Computed values

GGA-PBEsol gives Ag4RhNi (#97) (remark: without LO-TO splitting) a top zone-centre optical mode of 322 cm⁻¹.
r²SCAN predicts that Ni4B3 (#62) (remark: without LO-TO splitting) has a top zone-centre optical mode of 783 cm⁻¹.
r²SCAN gives LiMgAuSe2 (#49) (remark: without LO-TO splitting) a top zone-centre optical mode of 359 cm⁻¹.
r²SCAN gives CaPdPt2O6 (Cmmm) (remark: without LO-TO splitting) a top zone-centre optical mode of 673 cm⁻¹.